Simulation summary

r²SCAN+rVV10 gives C27H28AsI2PPd (P1) an electron density of states mass of 9.9 m_e, an effective density of conduction states at 300 K of 7.8e+20 per cm³, a distance to the next conduction band of 0.70 eV, a hole mass of 5.8 m_e, a hole density of states mass of 7.4 m_e and an effective density of valence states at 300 K of 5e+20 per cm³.
r2SCAN predicts that Ba3CdRe2O9 (P-3m1) has an electron density of states mass of 4.2 m_e, an effective density of conduction states at 300 K of 2.1e+20 per cm³, a distance to the next conduction band of its spin of 0.02 eV, a hole mass of 2.4 m_e, a hole density of states mass of 5.8 m_e and an effective density of valence states at 300 K of 3.5e+20 per cm³.